bixbyite In2O3 (Ia-3), +1.5% biaxial strain in the (111) plane, other dimensions held by r²SCAN => mean NN distance 2.164 Å, smallest first-neighbour distance of indium 2.149 Å, longest In bond length in the first coordination shell 2.253 Å